Computed values

According to r²SCAN, BaBiAlO4 (P21/m) has a convex hull distance ΔE_hull of 86 meV per atom, an energy of cohesion of 5.25 eV per atom, a volumetric mass density of 5.91 g/cm3 and a SOC-corrected formation energy of -2.437 eV per atom.
At the r²SCAN level, Li2PoS3 (#14) shows a convex hull distance ΔE_hull of 0.0 meV per atom, an energy of cohesion of 3.16 eV per atom, a volumetric mass density of 4.26 g/cm3 and a SOC-corrected formation energy of -0.735 eV per atom.
According to r2SCAN+rVV10, Mn9Te8 (P1) has a convex hull distance ΔE_hull of 120 meV per atom, an energy of cohesion of 3.43 eV per atom, a volumetric mass density of 6.01 g/cm3 and a SOC-corrected formation energy of -0.406 eV per atom.
According to r2SCAN+rVV10, CsSrBr3 (#62) has a convex hull distance ΔE_hull of 19 meV per atom, an energy of cohesion of 3.72 eV per atom and a volumetric mass density of 3.84 g/cm3.
At the r²SCAN level, Np(OH)2Cl (#11) shows a convex hull distance ΔE_hull of 0.0 meV per atom, an energy of cohesion of 4.83 eV per atom, a volumetric mass density of 6.60 g/cm3 and a SOC-corrected formation energy of -2.116 eV per atom.
At the r2SCAN+rVV10 level, CeBrCl3 (#12) shows a convex hull distance ΔE_hull of 49 meV per atom, an energy of cohesion of 4.11 eV per atom and a volumetric mass density of 4.03 g/cm3.
According to r2SCAN+rVV10, K8Bi2Se (Immm) has a convex hull distance ΔE_hull of 21 meV per atom, an energy of cohesion of 2.08 eV per atom, a volumetric mass density of 3.12 g/cm3 and a SOC-corrected formation energy of -0.690 eV per atom.
At the r2SCAN+rVV10 level, Sb2TeS2 (#160) shows a convex hull distance ΔE_hull of 44 meV per atom, an energy of cohesion of 3.06 eV per atom, a volumetric mass density of 5.38 g/cm3 and a SOC-corrected formation energy of -0.201 eV per atom.